DFT results

rhombohedral Hf2TiN2 (space group R-3m, no. 166), +2.25% shear strain between [0001] and [1-100]; PET-OMAD-S (machine-learned potential); lowest optical-branch frequency at the BZ center (negative for an imaginary mode): 91.71 cm⁻¹